DFT results

According to DFT-r2SCAN, Al3 C1 (#14) has an enthalpy of formation of -0.06 eV atom⁻¹.
According to DFT-r2SCAN, Au1 Ga2 Pd3 (#72) has an enthalpy of formation of -0.47 eV atom⁻¹.
At the DFT-r2SCAN level, Al1 Cs2 H6 Na1 (#166) shows an enthalpy of formation of -0.34 eV atom⁻¹.
At the DFT-PBEsol level, Pd2AgZn (Fm-3m) shows an enthalpy of formation of -0.30 eV atom⁻¹.
According to r2SCAN+U+rVV10, Br7 Fe1 Re1 (#7) has an enthalpy of formation of -0.46 eV atom⁻¹.
At the DFT-HSE06 level, La1 O4 Y1 (#8) shows an enthalpy of formation of -3.00 eV atom⁻¹.
According to DFT-r2SCAN, Bi1 Pd8 Si2 (#12) has an enthalpy of formation of -0.50 eV atom⁻¹.
At the DFT-PBEsol level, Ni3 Ti4 (#191) shows an enthalpy of formation of -0.37 eV atom⁻¹.
According to DFT-r2SCAN, Au1 Cu1 Sn1 (#166) has an enthalpy of formation of 0.00 eV atom⁻¹.
According to DFT-r2SCAN, Ag4 Au7 Ge1 (#2) has an enthalpy of formation of 0.01 eV atom⁻¹.
According to DFT-r2SCAN, La3 Pd6 Zn2 (#229) has an enthalpy of formation of -0.78 eV atom⁻¹.
At the DFT-r2SCAN level, NdTh (R-3m) shows an enthalpy of formation of 0.05 eV atom⁻¹.
At the DFT-r2SCAN level, Ir2 Ni1 (#71) shows an enthalpy of formation of -0.01 eV atom⁻¹.
At the DFT-PBEsol level, As1 B5 P2 Sb2 (#1) (P1 order with 44% unlike pairs) shows an enthalpy of formation of 0.02 eV atom⁻¹.
According to DFT-PBEsol, U2Co3Be (P63/mmc) has an enthalpy of formation of -0.29 eV atom⁻¹.
According to rev-vdW-DF2, As3 Cu1 Hf2 (#115) has an enthalpy of formation of -0.72 eV atom⁻¹.
At the DFT-r2SCAN level, KZn4SbO7 (P63mc) shows an enthalpy of formation of -1.70 eV atom⁻¹.
According to r2SCAN+rVV10, Fr2 Mn3 S4 (#72) has an enthalpy of formation of -1.31 eV atom⁻¹.
At the r2SCAN+rVV10 level, Mn1 Ni2 Te6 (#12) shows an enthalpy of formation of -0.26 eV atom⁻¹.
According to DFT-r2SCAN, O24 P6 Pb1 Zr4 (#148) has an enthalpy of formation of -2.89 eV atom⁻¹.
At the SCAN+rVV10 level, ZrSn2S6 (R-3) shows an enthalpy of formation of -0.88 eV atom⁻¹.
According to DFT-r2SCAN, Cu2HgSiTe2S2 (C2) has an enthalpy of formation of -0.29 eV atom⁻¹.
According to DFT-PBEsol, ordered Ge₀.₅Si₀.₅S₂ (#82) has an enthalpy of formation of -0.51 eV atom⁻¹.
At the DFT-PBEsol level, Ga2 Se4 Sr1 (#97) shows an enthalpy of formation of -1.03 eV atom⁻¹.